Calculated properties

r²SCAN+rVV10 run on TiN(001) on Al-terminated V2AlC(0001) (211 MAX structure) finished: W_sep = 1.51 J/m², work of adhesion (limited to the metal's work of cohesion) = 1.51 J/m², Young's contact angle = 98.7 °, interfacial distance = 2.38 Å
r²SCAN+rVV10 run on NdOBr(001) on an OsSb2(010) substrate finished: W_sep = 0.20 J/m², shortest interatomic distance across the interface = 3.50 Å, interfacial dipole = -0.12 eV
r²SCAN+rVV10 run on Rh(111) on a V2O5(001) substrate (remark: this method failed a lab check: work of separation) finished: W_sep = 1.10 J/m²
r²SCAN+rVV10 run on cubic CdS(100) on a CaHCl(001) substrate finished: W_sep = 0.21 J/m², shortest interatomic distance across the interface = 2.97 Å, interfacial dipole = 0.24 eV
r²SCAN+rVV10 run on Ta2N(10-10) on a KYS2(10-14) substrate (remark: this method failed a lab check: work of separation) finished: W_sep = 1.46 J/m²
r²SCAN+rVV10 run on P-4m2 CdZnTe2(112) [zincblende (110)] on P21/m ZrS3(001) finished: W_sep = 0.22 J/m², shortest interatomic distance across the interface = 3.75 Å, interfacial dipole = 0.03 eV
r²SCAN+rVV10 run on P63/mmc InGaO3(0001) on Fm-3m CeO2(111) finished: W_sep = 1.27 J/m², shortest interatomic distance across the interface = 1.87 Å, interfacial dipole = 0.356 eV
r²SCAN+rVV10 run on MgTe2(110) on a Ga2AsP(100) [zincblende (110)] substrate finished: W_sep = 0.59 J/m², shortest interatomic distance across the interface = 2.69 Å, interfacial dipole = -0.38 eV
r²SCAN+rVV10 run on AgI(110) on a LaInO3(100) substrate finished: W_sep = 0.53 J/m², shortest interatomic distance across the interface = 2.09 Å, interfacial dipole = 0.82 eV
r²SCAN+rVV10 run on P-4m2 InGaP2(100) [zincblende (110)] on P42/mnm SnO2(100) finished: W_sep = 1.00 J/m², shortest interatomic distance across the interface = 1.68 Å, interfacial dipole = -0.481 eV
r²SCAN+rVV10 run on Na2S(110) on a GeS(001) substrate finished: W_sep = 0.36 J/m², shortest interatomic distance across the interface = 2.32 Å, interfacial dipole = -0.91 eV
r²SCAN+rVV10 run on GaAs(110) on a hexagonal MoS2(0001) substrate finished: W_sep = 0.262 J/m², shortest interatomic distance across the interface = 3.41 Å, interfacial dipole = -0.125 eV
r²SCAN+rVV10 run on hexagonal C(0001) on a TiW(111) [bcc (111)] substrate finished: W_sep = 1.93 J/m², shortest interatomic distance across the interface = 2.18 Å, contact potential difference Φ(C) − Φ(TiW) = 1.09 eV
r²SCAN+rVV10 run on MgAg(110) on a ZnF2(110) substrate (remark: this method failed a lab check: work of separation) finished: W_sep = 1.02 J/m²
r²SCAN+rVV10 run on P63/mmc Al5C3N(0001) on Cm ScAl3N4(010) [wurtzite (11-20)] finished: W_sep = 1.51 J/m², shortest interatomic distance across the interface = 1.90 Å, interfacial dipole = -0.12 eV
r²SCAN+rVV10 run on Rb2PtS2(001) on a Ca2Ge(001) substrate finished: W_sep = 0.46 J/m², shortest interatomic distance across the interface = 2.76 Å, interfacial dipole = -2.07 eV
r²SCAN+rVV10 run on MoSi2(101) on a Mo2C(101) substrate finished: W_sep = 3.93 J/m², shortest interatomic distance across the interface = 1.94 Å, contact potential difference Φ(MoSi2) − Φ(Mo2C) = 1.03 eV
r²SCAN+rVV10 run on LuPd(100) on a NaCl(100) substrate, coincidence cell 2 (remark: this method failed a lab check: work of separation) finished: W_sep = 0.470 J/m²
r²SCAN+rVV10 run on Mo(110) on Al2O3(01−12) (corundum structure) (remark: this method failed a lab check: a work of adhesion's change between two substrates) finished: W_sep = 1.82 J/m², work of adhesion (limited to the metal's work of cohesion) = 1.82 J/m², Young's contact angle = 117 °
r²SCAN+rVV10 run on Pm-3n W(110) on Amm2 KNbO3(010) (remark: this method failed a lab check: work of separation) finished: W_sep = 1.78 J/m²
r²SCAN+rVV10 run on Cu2GeSe3(010) on a Si3Ge(112) [diamond structure (110)] substrate finished: W_sep = 2.09 J/m², shortest interatomic distance across the interface = 2.24 Å, interfacial dipole = 0.151 eV
r²SCAN+rVV10 run on SrS(100) on an Y2O3(110) substrate finished: W_sep = 0.768 J/m², shortest interatomic distance across the interface = 2.49 Å, interfacial dipole = 0.420 eV
r²SCAN+rVV10 run on K2PtS2(011) on a LuNiSb(110) substrate finished: W_sep = 1.04 J/m², shortest interatomic distance across the interface = 2.20 Å, interfacial dipole = -2.01 eV
r²SCAN+rVV10 run on Cu(111) on RuO2(100) (rutile structure) finished: W_sep = 1.92 J/m², work of adhesion (limited to the metal's work of cohesion) = 1.92 J/m², Young's contact angle = 88 °, interfacial distance = 1.45 Å